Task: estimate the PBEsol+DMFT result for MnCu2Ga (Fm-3m).
Answer: largest screened d-shell local moment in the paramagnetic phase 3.353 Bohr magnetons and largest instantaneous d-shell moment m_inst 3.522 Bohr magnetons

Task: estimate the PBEsol+DMFT result for vacancy-ordered double perovskite rubidium hexabromopalladate.
Answer: largest screened d-shell local moment in the paramagnetic phase 0.000 Bohr magnetons and largest instantaneous d-shell moment m_inst 1.004 Bohr magnetons

Q: What does PBEsol+DMFT give for FeIr6Cu (P4/mmm) (uniaxial strain ε = -2.4% along [110])?
A: The largest screened d-shell local moment in the paramagnetic phase is 1.089 Bohr magnetons, the largest instantaneous d-shell moment m_inst is 2.111 Bohr magnetons and the quasiparticle mass renormalisation is 1.275.

Task: estimate the PBEsol+DMFT result for the (11-20) surface of VWAl (P3m1) (4.3 Å film).
Answer: largest screened d-shell local moment in the paramagnetic phase 0.338 Bohr magnetons, largest instantaneous d-shell moment m_inst 1.932 Bohr magnetons and quasiparticle mass renormalisation 1.206

Task: estimate the PBEsol+DMFT result for Zn5NiV4O16 (C2/m).
Answer: largest screened d-shell local moment in the paramagnetic phase 1.842 Bohr magnetons and largest instantaneous d-shell moment m_inst 1.891 Bohr magnetons

Task: estimate the PBEsol+DMFT result for TaCrP (P-62m).
Answer: largest screened d-shell local moment in the paramagnetic phase 0.366 Bohr magnetons, largest instantaneous d-shell moment m_inst 1.918 Bohr magnetons and quasiparticle mass renormalisation 1.324

Q: What does PBEsol+DMFT give for PdTe5 (P2/m)?
A: The largest screened d-shell local moment in the paramagnetic phase is 0.028 Bohr magnetons, the largest instantaneous d-shell moment m_inst is 0.807 Bohr magnetons and the quasiparticle mass renormalisation is 1.010.

Q: What does PBEsol+DMFT give for HfZrVN3 (P3m1) (fixed HfZrTiN3 cell)?
A: The largest screened d-shell local moment in the paramagnetic phase is 1.985 Bohr magnetons and the largest instantaneous d-shell moment m_inst is 2.448 Bohr magnetons.